DFT results

PET-OMAD-S (machine-learned potential) predicts that W3Al5 (P4/mmm) has a unit cell volume of 120.7 Å³, a number of formula units Z of 1 and a volume per atom of 15.09 Å³.